DFT results

Task: estimate the DFT-HSE06 result for Nd2CoMnO6 in P21/c (remark: 4f moments left out).
Answer: max. atomic moment 2.70 μB, J_s 0.61 T and energy advantage of parallel spin alignment over the best alternative arrangement 16 meV per magnetic atom